{"formula": "Fe2Ge3", "sg": "P-4c2", "xc": "PBE", "conventional cell volume [Å³]": 275.6, "number of atoms in the cell": 20}
{"formula": "2H-SiGe", "xc": "SevenNet-l3i5 (machine-learned potential)", "conventional cell volume [Å³]": 87.68, "number of formula units Z": 2}
{"formula": "rhombohedral Ag2NiO2", "sg": "R-3m", "xc": "PBEsol", "conventional cell volume (hexagonal axes, Z = 3) [Å³]": 175.8}
{"formula": "monoclinic BaPd2As2", "sg": "C2/m", "xc": "r2SCAN+rVV10", "conventional cell volume [Å³]": 210.2, "number of formula units Z": 2}
{"formula": "tetragonal MnCo5Ga4", "sg": "P4/mmm", "xc": "r2SCAN", "conventional cell volume [Å³]": 117.0, "number of formula units Z": 1, "volume per atom [Å³]": 11.70}
{"formula": "LaInS3", "sg": "Pnma", "xc": "LDA", "conventional cell volume (Z = 4) [Å³]": 448.5}
{"formula": "orthorhombic Ti8IrPt7Ge8", "sg": "Imm2", "xc": "r2SCAN", "conventional cell volume [Å³]": 829.0, "number of formula units Z": 2, "volume per atom [Å³]": 17.27}
{"formula": "CoNi7", "sg": "Cmmm", "xc": "MACE-MPA-0 (machine-learned potential)", "conventional cell volume [Å³]": 175.0, "number of atoms in the cell": 16, "volume per atom [Å³]": 10.94}
{"formula": "tetragonal Sc2Co", "sg": "I4/mcm", "xc": "SevenNet-l3i5 (machine-learned potential)", "conventional cell volume [Å³]": 224.3, "number of formula units Z": 4}
{"formula": "orthorhombic Pb2ScTaO6", "sg": "Amm2", "xc": "SevenNet-l3i5+D3(BJ) (machine-learned potential)", "conventional cell volume (Z = 2) [Å³]": 277.0}
{"formula": "rhombohedral In2TeS", "sg": "R-3m", "xc": "PBEsol", "conventional cell volume (hexagonal axes) [Å³]": 304.2, "number of formula units Z": 3}
{"formula": "SrLaAl3O7", "sg": "Cmm2", "xc": "r2SCAN", "conventional cell volume (Z = 4) [Å³]": 651.8}
{"formula": "MnPtCo3Ni3", "sg": "Amm2", "xc": "PBEsol", "conventional cell volume (Z = 2) [Å³]": 180.3}
{"formula": "tetragonal Ga2CO", "sg": "I-42d", "xc": "HSE06", "conventional cell volume (Z = 4) [Å³]": 194.6}
{"formula": "tetragonal Ca2MgNBi", "sg": "P4/mmm", "xc": "WC", "conventional cell volume (5 atoms) [Å³]": 104.6}
{"formula": "beta-Mg3As2", "xc": "PBEsol", "conventional cell volume (5 atoms) [Å³]": 105.1}
{"formula": "cubic Ba4Pb3TiO12", "sg": "Im-3m", "xc": "HSE06", "conventional cell volume [Å³]": 590.8, "number of atoms in the cell": 40}
{"formula": "monoclinic Be6Fe2O9", "sg": "Cm", "xc": "r2SCAN+U", "conventional cell volume (34 atoms) [Å³]": 275.4}
{"formula": "SnGe", "sg": "P-6m2", "xc": "r2SCAN", "conventional cell volume [Å³]": 115.2, "number of formula units Z": 2}
{"formula": "orthorhombic PdAg", "sg": "Fddd", "xc": "PET-MAD-S 1.6 (machine-learned potential)", "conventional cell volume (16 atoms) [Å³]": 256.7, "volume per atom [Å³]": 16.04}
{"formula": "orthorhombic BaAgAuTe2", "sg": "Cmme", "xc": "r2SCAN+SOC", "conventional cell volume [Å³]": 609.4, "number of atoms in the cell": 20}
{"formula": "trigonal K3NaSe2O6", "sg": "P-3", "xc": "r2SCAN", "conventional cell volume [Å³]": 205.2, "number of atoms in the cell": 12, "volume per atom [Å³]": 17.10}
{"formula": "wurtzite CdSe", "xc": "r2SCAN+D3(BJ)", "conventional cell volume [Å³]": 113.4, "number of atoms in the cell": 4}
{"formula": "tetragonal HfZrBi", "sg": "I4/mmm", "xc": "r2SCAN+SOC", "conventional cell volume [Å³]": 282.2, "number of formula units Z": 4}